First-principles data

When La₂ScIn₉ (P3̄m1) is calculated with PET-OMAD-S (machine-learned potential), the unit cell volume is 295.7 Å³, the number of formula units Z is 1 and the volume per atom is 24.64 Å³.

We ran rigid-ion Morse (force field) on BaSrCo₃O₅ (Imm2) (remark: doubtful: it relaxed to a cell whose proportions differ from the given one's by over 8%) and found that its unit-cell volume is 275.2 Å³ and its number of formula units Z is 2.

We ran GAM on HfZrTi2Ge2Si6 (C2) and found that its conventional cell volume is 342.1 Å³ and its number of formula units Z is 2.

When Ba₂CaAl₂O₆ (R3̄m) is calculated with r2SCAN meta-GGA, the unit cell volume (hexagonal axes) is 1552 Å³ and the number of formula units Z is 9.